DFT results

At the r2SCAN+U level, monoclinic CsLiV$_{2}$Si$_{4}$O$_{12}$ [C2/m] shows a magnetic moment of 0.00 μB per formula unit.

According to HISS, orthorhombic Pd$_{3}$NiZn$_{2}$ [Cmmm] (remark: other calculations of this phase find no net moment) has a total magnetic moment of 1.03 μB/formula unit.

According to r2SCAN+rVV10, rhombohedral CdIr$_{3}$Sb$_{3}$S$_{5}$ [R3] has a magnetic moment of 0.00 μB per formula unit.

According to HSE, monoclinic YMoO$_{4}$ [C2/c] (remark: other calculations of this phase find no net moment) has a total magnetic moment of 1.00 μB/formula unit.

According to GGA-PBE, monoclinic Sr$_{2}$LaBiO$_{6}$ [P2$_{1}$] has a magnetic moment per formula unit of 0.00 μB.

According to r²SCAN, tetragonal WFe$_{7}$C [I$\bar{4}$m2] has a net moment of 15.87 μB/formula unit.

According to r²SCAN, monoclinic AgZnF$_{5}$ [C2/c] has a net moment per formula unit of 0.00 μB.

According to r²SCAN, tetragonal USbTe [P4/nmm] has a total spin moment of 2.73 μB/formula unit.

At the r2SCAN+rVV10 level, monoclinic Mn$_{3}$Ir$_{2}$Se$_{8}$ [C2/m] (remark: not the ground state) shows a net moment per formula unit of 11.04 μB.

At the r²SCAN level, orthorhombic K$_{4}$CuCl$_{5}$ [Cmcm] shows a total magnetization of 0.00 μB per formula unit.

At the r2SCAN0 level, orthorhombic SrCa$_{24}$Mg$_{7}$O$_{32}$ [Fmmm] shows a magnetic moment per formula unit of 0.00 μB.

According to r2SCAN+D4, rhombohedral hafnium ditelluride (HfTe$_{2}$) [R$\bar{3}$m] has a total spin moment of 0.00 μB/formula unit.

According to r²SCAN, monoclinic FeCo$_{6}$Pt [C2/m] has a total spin moment per formula unit of 14.55 μB.

At the r2SCAN+U level, Mn2TaO5 [Cmcm] shows a magnetic moment per formula unit of 9.00 μB.

At the GGA-PBE level, monoclinic CoCdZn$_{2}$O$_{4}$ [Pm] (remark: another spin order may be lower) shows a total spin moment per formula unit of 3.08 μB.

According to r2SCAN+rVV10, rhombohedral ZnAl$_{2}$O(BO$_{3}$)$_{2}$ [R32] has a magnetic moment of 0.00 μB/formula unit.